Calculations on ScInN2 [P4/mmm] (-3% biaxial strain in the (001) plane) with r2SCAN meta-GGA yield an average volume per atom of 11.7 Å^3/atom.
With DFT (PBE), we obtain for BaCaDy2Se4S [Cmc21] an average volume per atom of 28.3 Å^3/atom.